Ba1 Mn1 S6 Si2 (C2/c)
functional: DFT-HSE06
calculated energy gap: 3.1 eV

I-42d CuInSe2(110) on I-42d CuAlTe2(110), fit 3
functional: r2SCAN+rVV10 with HSE06 band edges
remark: this method missed its lab check
valence band step from CuAlTe$_2$ to CuInSe$_2$: -0.09 eV
conduction band step from CuAlTe$_2$ to CuInSe$_2$: -1.46 eV